Compound, Symmetry, Method, Result
Ag2BeCl4, I-42m, r²SCAN+rVV10, closest Be–Cl contact distance 2.03 Å; closest Ag–Cl contact distance 2.70 Å
Ca2Ru2Si2B, No. 12, r²SCAN, closest Ru–B contact distance 1.93 Å; closest Ru–Si contact distance 2.38 Å; closest Ca–B contact distance 2.76 Å